- Al4ZnPt (I4_1/amd): DFT (r2SCAN) ρ × λ (worst axis) 11.8 ×10⁻¹⁶ Ω m²
- Ga3AuPd4Sr2 (P-4m2): DFT (r2SCAN) ρ × λ (worst axis) 26.8 ×10⁻¹⁶ Ω m²
- CuPt6W (P4/mmm): DFT (r2SCAN) ρ × λ (worst axis) 24.7 ×10⁻¹⁶ Ω m²
- Y8As3PTe4 (R-3m): r2SCAN+rVV10 ρ × λ (worst axis) 38.5 ×10⁻¹⁶ Ω m²
- AlWNb14 (P4/mmm): DFT (r2SCAN) ρ × λ (worst axis) 7.75 ×10⁻¹⁶ Ω m²
- GaRhMg4 (I4/mcm): DFT (r2SCAN) ρ × λ (worst axis) 15.9 ×10⁻¹⁶ Ω m²
- Y2GeSe (I4_1/amd): r2SCAN+rVV10 ρ × λ (worst axis) 84.5 ×10⁻¹⁶ Ω m²
- Ru4CrNb5 (P4/mmm): DFT (r2SCAN) ρ × λ (worst axis) 27.0 ×10⁻¹⁶ Ω m², current spin polarisation P -4 %
- SnInLa6 (P4/mmm): DFT (r2SCAN) ρ × λ (worst axis) 16.7 ×10⁻¹⁶ Ω m², current spin polarisation P 0.0 %
- SnPtPr (Pnma): DFT (r2SCAN) ρ × λ (worst axis) 33.4 ×10⁻¹⁶ Ω m²
- Ga2In2Mg5 (Cmce): DFT (r2SCAN) ρ × λ (worst axis) 21.5 ×10⁻¹⁶ Ω m²
- La3CO2 (P-3m1): DFT (r2SCAN) ρ × λ (worst axis) 35.8 ×10⁻¹⁶ Ω m²
- RhIr2Zn (C2/m): DFT (r2SCAN) ρ × λ (worst axis) 14.7 ×10⁻¹⁶ Ω m²
- Mo3Ti (Immm): DFT (r2SCAN) ρ × λ (worst axis) 11.5 ×10⁻¹⁶ Ω m²
- LaRhGeN (P4/nmm): DFT (r2SCAN) ρ × λ (worst axis) 20.2 ×10⁻¹⁶ Ω m²
- Al7Au3Y (R-3c): DFT (r2SCAN) ρ × λ (worst axis) 66.1 ×10⁻¹⁶ Ω m²